DFT results

Zr₆CuSn₂ (space group P6̄2m, hexagonal), partner: Cu(111), face: (0 0 1) | r²SCAN | work of adhesion to Cu(111) by r2SCAN 2.58 J/m²